HSE (25% exact exchange in Si, 33% in Ge) defect energies with mass action predicts that SiGe:Ga (12% Ge, N_Ga = 10^20 cm⁻³, T_growth = 600 °C) has a common logarithm of the number of holes per cubic centimeter of 20.00 and a dopant supersaturation of 0.417 eV.

Our DFT code (r2SCAN) predicts that 10^16 cm⁻³ Na-doped SnO from growth at 500 °C and anion share 0 has a common logarithm of the number of holes per cubic centimeter of 19.35, an acceptor binding energy of 0.0606 eV and a dopant supersaturation of -0.662 eV.

Our DFT code (r2SCAN) predicts that 37% GaAs-alloyed GaP:Be (N_Be = 10^19.15 cm⁻³, T_growth = 850 °C, anion share = 0.7) has a common logarithm of the number of holes per cubic centimeter of 19.15, an acceptor binding energy of 0.0322 eV and a dopant supersaturation of -0.401 eV.

VASP (PBEsol with hybrid band edges) gives InP, doped with 10^18.4 cm⁻³ Mg, grown at 1000 °C with anion share 0.6 a common logarithm of the number of holes per cubic centimeter of 18.12, an acceptor binding energy of 0.0331 eV, a log10 dopant solubility [cm^-3] of 19.61 and a dopant supersaturation of -0.270 eV.